Crystal, Symmetry, Theory, Result
Cu2 O3 Zn1, "Pmmn, No. 59", r2SCAN, antiferromagnetic-to-paramagnetic transition temperature 160 K; TMF 397 K; paramagnetic Curie temperature θp -238 K; width of the magnon spectrum 329 meV; max. magnon speed 150 km/s; minimum magnon velocity v_min 29 km/s
RbGd2CuSe4, Cmcm, r2SCAN+rVV10, antiferromagnetic-to-paramagnetic transition temperature 10 K; TMF 15 K; paramagnetic Curie temperature θp -19 K; width of the magnon spectrum 1.2 meV; max. magnon speed 0.62 km/s; minimum magnon velocity v_min 0.32 km/s
Zn3CoO4, Pmn21, r2SCAN+U, antiferromagnetic-to-paramagnetic transition temperature 3.7 K; TMF 5.1 K; paramagnetic Curie temperature θp -1.3 K; width of the magnon spectrum 1.2 meV; max. magnon speed 0.50 km/s
F12 K4 Mn3, "I41/amd, No. 141", r2SCAN+U, antiferromagnetic-to-paramagnetic transition temperature 117 K; TMF 207 K; paramagnetic Curie temperature θp -33 K; width of the magnon spectrum 37 meV; max. magnon speed 5.4 km/s